{"compound": "Ca2Pd2In", "space_group": "Immm", "method": "DFT (PBEsol)", "unit cell volume (10 atoms) [Å³]": 223.4, "volume per atom [Å³]": 22.34}
{"compound": "elemental selenium (Se)", "space_group": "C2221", "method": "r²SCAN+D3(BJ)", "conventional cell volume [Å³]": 234.9, "number of atoms in the cell": 8}
{"compound": "Fe2W", "space_group": "P63/mmc", "method": "MACE-MPA-0 (machine-learned potential)", "cell volume V (Z = 4) [Å³]": 146.4}
{"compound": "MgCu2SnSe3Te", "space_group": "Cm", "method": "LDA+U", "unit cell volume [Å³]": 387.8, "number of atoms in the cell": 16}
{"compound": "CaSnSe2", "space_group": "P4/mmm", "method": "r2SCAN meta-GGA", "volume of the unit cell [Å³]": 107.5, "number of atoms in the cell": 4}
{"compound": "TaNbRu2", "space_group": "P4/mmm", "method": "AM05", "cell volume [Å³]": 61.93, "number of formula units Z": 1}
{"compound": "Sc5CoNi4", "space_group": "P4/mmm", "method": "r2SCAN meta-GGA", "cell volume V (10 atoms) [Å³]": 155.9}
{"compound": "CdSnAsP", "space_group": "I212121", "method": "rev-vdW-DF2", "unit-cell volume [Å³]": 436.4, "number of formula units Z": 4}
{"compound": "C14H4Cl6N4", "space_group": "P-1", "method": "r²SCAN+D3(BJ)", "volume of the conventional unit cell [Å³]": 381.8, "number of atoms in the cell": 28, "volume per atom [Å³]": 13.63}
{"compound": "Na3Li3Sb2", "space_group": "P3m1", "method": "MACE-MPA-0 (machine-learned potential)", "unit-cell volume [Å³]": 196.5, "number of formula units Z": 1, "volume per atom [Å³]": 24.56}
{"compound": "CuHg2GaSe4", "space_group": "C2", "method": "DFT (PBEsol)", "unit cell volume (16 atoms) [Å³]": 401.7}
{"compound": "Ag3In3Sn2", "space_group": "Pmm2", "method": "DFT-LDA", "cell volume [Å³]": 173.8, "number of atoms in the cell": 8, "volume per atom [Å³]": 21.72}
{"compound": "LaPdSb", "space_group": "F-43m", "method": "DFT (PBEsol)", "volume of the unit cell [Å³]": 307.0, "number of atoms in the cell": 12, "volume per atom [Å³]": 25.58}
{"compound": "Co3Ag", "space_group": "Pmmm", "method": "DFT (PBEsol)", "cell volume V (4 atoms) [Å³]": 48.28}
{"compound": "Ag4Hg3ZnAu4O16", "space_group": "P-4", "method": "r²SCAN+rVV10", "unit cell volume [Å³]": 349.2, "number of formula units Z": 1}
{"compound": "HfVTi2O8", "space_group": "Cmmm", "method": "DFT (PBEsol)", "conventional cell volume (Z = 2) [Å³]": 256.1, "volume per atom [Å³]": 10.67}
{"compound": "K2VO2F3", "space_group": "Pnma", "method": "r²SCAN+rVV10", "unit cell volume (32 atoms) [Å³]": 454.4}
{"compound": "BeZn3TeS3", "space_group": "Amm2", "method": "DFT (PBEsol)", "unit-cell volume (Z = 2) [Å³]": 318.0}
{"compound": "SnSi5", "space_group": "C2/m", "method": "r2SCAN meta-GGA", "unit cell volume (Z = 4) [Å³]": 535.2, "volume per atom [Å³]": 22.30}
{"compound": "Ga3Ge", "space_group": "P63/mmc", "method": "r2SCAN meta-GGA", "cell volume (Z = 2) [Å³]": 145.3}
{"compound": "TaNbC2", "space_group": "P4/mmm", "method": "DFT (PBEsol)", "cell volume V [Å³]": 43.90, "number of formula units Z": 1, "volume per atom [Å³]": 10.98}
{"compound": "NaPaP2", "space_group": "R-3m", "method": "r2SCAN meta-GGA", "volume of the unit cell (hexagonal axes, 12 atoms) [Å³]": 291.8}
{"compound": "LiAuSb", "space_group": "P-43m", "method": "r²SCAN+D3(BJ)", "unit-cell volume [Å³]": 259.3, "number of atoms in the cell": 12}
{"compound": "Ti6GaC", "space_group": "R-3", "method": "DFT (PBEsol)", "cell volume (hexagonal axes, Z = 3) [Å³]": 362.4, "volume per atom [Å³]": 15.10}